Simulation summary

- triiron silicide [Fm-3m]: DFT (PBEsol) unit cell volume 169.3 Å³, number of atoms in the cell 16